Calculated properties

orthorhombic Al5RhSc6 (Cmmm) by DFT (r2SCAN) -> formation energy relative to the convex hull 41 meV per atom, E_coh 4.52 eV atom⁻¹, total DOS at the Fermi energy 0.35 per eV per atom, unenhanced Sommerfeld coefficient γ 9.8 mJ/(mol K²), crystal density 3.74 g cm⁻³
monoclinic Pt4Ac3Si2 (C2/m) by DFT (r2SCAN) -> formation energy relative to the convex hull 18 meV per atom, E_coh 5.93 eV atom⁻¹, total DOS at the Fermi energy 0.55 per eV per atom, unenhanced Sommerfeld coefficient γ 11.61 mJ/(mol K²), crystal density 11.62 g cm⁻³, formation energy E_f calculated with spin–orbit coupling (SOC) -1.173 eV atom⁻¹
orthorhombic Pt3Sr2Ge5 (Ibam) by DFT (r2SCAN) -> formation energy relative to the convex hull 2 meV per atom, E_coh 4.76 eV atom⁻¹, total DOS at the Fermi energy 0.33 per eV per atom, unenhanced Sommerfeld coefficient γ 7.8 mJ/(mol K²), crystal density 9.42 g cm⁻³, formation energy E_f calculated with spin–orbit coupling (SOC) -0.742 eV atom⁻¹
Hf2ZrIrN (Cmcm) by DFT (r2SCAN) -> formation energy relative to the convex hull 8 meV per atom, E_coh 7.36 eV atom⁻¹, total DOS at the Fermi energy 0.42 per eV per atom, unenhanced Sommerfeld coefficient γ 5.00 mJ/(mol K²), crystal density 13.16 g cm⁻³, formation energy E_f calculated with spin–orbit coupling (SOC) -1.304 eV atom⁻¹
tetragonal GaAgMg2 (P4/mmm) by DFT (r2SCAN) -> formation energy relative to the convex hull 29 meV per atom, E_coh 2.45 eV atom⁻¹, total DOS at the Fermi energy 0.31 per eV per atom, unenhanced Sommerfeld coefficient γ 2.88 mJ/(mol K²), crystal density 5.15 g cm⁻³
monoclinic Zn2Pd2La (C2/m) by DFT (r2SCAN) -> formation energy relative to the convex hull 52 meV per atom, E_coh 3.66 eV atom⁻¹, total DOS at the Fermi energy 0.53 per eV per atom, unenhanced Sommerfeld coefficient γ 6.25 mJ/(mol K²), crystal density 8.25 g cm⁻³
orthorhombic CrPdSe4 (Imma) by DFT (r2SCAN) -> formation energy relative to the convex hull 57 meV per atom, E_coh 3.40 eV atom⁻¹, total DOS at the Fermi energy 0.42 per eV per atom, unenhanced Sommerfeld coefficient γ 5.88 mJ/(mol K²), crystal density 6.02 g cm⁻³
orthorhombic In5Ir2Y (Immm) by DFT (r2SCAN) -> formation energy relative to the convex hull 97 meV per atom, E_coh 4.17 eV atom⁻¹, total DOS at the Fermi energy 0.36 per eV per atom, unenhanced Sommerfeld coefficient γ 6.72 mJ/(mol K²), crystal density 10.01 g cm⁻³, formation energy E_f calculated with spin–orbit coupling (SOC) -0.368 eV atom⁻¹
hexagonal SnRhMg (P-62m) by DFT (r2SCAN) -> formation energy relative to the convex hull 46 meV per atom, E_coh 3.94 eV atom⁻¹, total DOS at the Fermi energy 0.43 per eV per atom, unenhanced Sommerfeld coefficient γ 3.06 mJ/(mol K²), crystal density 7.55 g cm⁻³, formation energy E_f calculated with spin–orbit coupling (SOC) -0.467 eV atom⁻¹
orthorhombic InBaP (Pnma) by r2SCAN+rVV10 -> formation energy relative to the convex hull 0.0 meV per atom, E_coh 3.77 eV atom⁻¹, total DOS at the Fermi energy 0.06 per eV per atom, unenhanced Sommerfeld coefficient γ 0.39 mJ/(mol K²), crystal density 5.24 g cm⁻³
FeNiB2 (Amm2) by DFT (r2SCAN) -> formation energy relative to the convex hull 0.0 meV per atom, E_coh 5.69 eV atom⁻¹, total DOS at the Fermi energy 0.28 per eV per atom, unenhanced Sommerfeld coefficient γ 2.64 mJ/(mol K²), crystal density 7.10 g cm⁻³
hexagonal Al3PtRhNiZr3 (P-6) by DFT (r2SCAN) -> formation energy relative to the convex hull 0.0 meV per atom, E_coh 5.76 eV atom⁻¹, total DOS at the Fermi energy 0.43 per eV per atom, unenhanced Sommerfeld coefficient γ 9.18 mJ/(mol K²), crystal density 7.76 g cm⁻³, formation energy E_f calculated with spin–orbit coupling (SOC) -0.918 eV atom⁻¹